DFT results

Calculations on HfTiGe$_2$ [Amm2] with DFT-PBEsol yield a unit cell volume of 135.8 Å³ and a number of formula units Z of 2. Calculations on CuAlBi [P6$_3$mc] with PET-OMAD-S (machine-learned potential) yield a volume of the conventional unit cell (6 atoms) of 126.9 Å³ and a volume per atom of 21.14 Å³. Calculations on HoAuTeS [P3m1] with r2SCAN+rVV10 yield a volume of the conventional unit cell (4 atoms) of 105.5 Å³. With r2SCAN+rVV10, we obtain for Fr$_2$SnBi$_2$ [C2/m] a volume of the conventional unit cell (Z = 4) of 893.2 Å³. Calculations on CdHg$_7$S$_6$Se$_2$ [P3m1] with DFT-r2SCAN yield a volume of the conventional unit cell of 431.0 Å³, a number of formula units Z of 1 and a volume per atom of 26.94 Å³. With MACE-MPA-0 (machine-learned potential), we obtain for Cu3Au-type CrPt$_3$ a volume of the unit cell of 60.33 Å³, a number of atoms in the cell of 4 and a volume per atom of 15.08 Å³. With DFT-PBEsol, we obtain for IrWO$_5$ [Pm] a conventional cell volume (7 atoms) of 91.35 Å³. With DFT-r2SCAN, we obtain for VCoOsZn [P4/nmm] a unit cell volume of 101.0 Å³, a number of atoms in the cell of 8 and a volume per atom of 12.63 Å³. With rSCAN, we obtain for MgS [P63mc] a conventional cell volume (Z = 4) of 179.9 Å³. With r2SCAN+D3(BJ), we obtain for Hf$_2$ZrS$_5$Se [P3m1] a unit cell volume (9 atoms) of 205.4 Å³. Calculations on MAX-phase chromium aluminum carbide with DFT-r2SCAN yield a cell volume V (8 atoms) of 90.16 Å³. With DFT-r2SCAN, we obtain for Sr2PdAg3 [Cm] a conventional cell volume of 294.6 Å³, a number of atoms in the cell of 12 and a volume per atom of 24.55 Å³. With PET-OMat-S (machine-learned potential), we obtain for Ti$_3$Ni$_2$ [P4/mmm] a cell volume V of 142.6 Å³ and a number of formula units Z of 2. Calculations on GaSbS$_3$ [Pnma] with optB86b-vdW yield a cell volume V of 451.6 Å³ and a number of formula units Z of 4. Calculations on NiCuIn [P3m1] with DFT-r2SCAN yield a unit cell volume of 89.12 Å³ and a number of formula units Z of 2. With PET-OMat-S (machine-learned potential), we obtain for aluminum antimonide [I$\bar{4}$m2] a cell volume V of 94.21 Å³ and a number of formula units Z of 2. With DFT-r2SCAN, we obtain for LaAcMo$_2$N$_6$ [R3] a unit cell volume (hexagonal axes) of 404.4 Å³ and a number of formula units Z of 3. With PBE+U, we obtain for Gd$_8$BiSb$_5$ [I$\bar{4}$] a unit cell volume of 826.0 Å³ and a number of formula units Z of 2. With r2SCAN+rVV10, we obtain for Cs2RbGaBi2 [Ibam] a unit cell volume (Z = 4) of 1065 Å³. Calculations on LiLa$_2$Ir$_4$Ge$_3$ [P$\bar{4}$m2] with DFT-r2SCAN yield a unit cell volume of 184.1 Å³ and a number of atoms in the cell of 10. Calculations on B$_3$As$_2$Sb [Imm2] with DFT-PBEsol yield a unit cell volume (12 atoms) of 179.7 Å³. With PET-OMat-S (machine-learned potential), we obtain for ZrIrAuZn [I-4m2] a cell volume V of 134.0 Å³, a number of formula units Z of 2 and a volume per atom of 16.75 Å³. With rVV10, we obtain for WMoTe$_2$S$_2$ [P3m1] a unit cell volume of 132.5 Å³ and a number of formula units Z of 1. Calculations on In$_8$Ga$_6$AlMoF$_{32}$ [P2/m] with DFT-r2SCAN yield a unit cell volume (48 atoms) of 762.7 Å³ and a volume per atom of 15.89 Å³.